Computed values

compound & symmetry & theory & result \\
\hline
trigonal Zr$_{6}$N(21$\bar{3}$1) surface & P$\bar{3}$1m & DFT (r2SCAN) & E$_{surf}$ 1.88 J m-2 \\
K$_{2}$SiF$_{6}$(111) (Fm$\bar{3}$m) on MgCl$_{2}$(0001) (P$\bar{3}$m1) & - & r2SCAN+rVV10 & separation work 0.175 J m-2; shortest nearest-neighbor distance across the interface 3.21 Å; interface dipole Δ -0.141 eV \\
rhombohedral Rb$_{4}$Pu$_{3}$SbTe$_{8}$ & R$\bar{3}$m & r2SCAN+rVV10 & Bader partial charge averaged over Rb sites 0.78 e; Bader partial charge averaged over Pu sites 1.61 e; Bader partial charge averaged over Sb sites 0.76 e; Bader partial charge averaged over Te sites -1.09 e \\
Rb2SnS3 & P-1 & r2SCAN+rVV10 & Bader partial charge averaged over Rb sites 0.83 e; Bader partial charge averaged over Sn sites 1.55 e; Bader partial charge averaged over S sites -1.07 e \\